Calculations on the tetragonal ordered Ge0.5Si0.5S2(101) surface in I-4, tetragonal (terminated by half a layer of S, with S and Ge beneath, from the bulk band edges) with DFT-r2SCAN yield a surface electron affinity of 4.00 eV.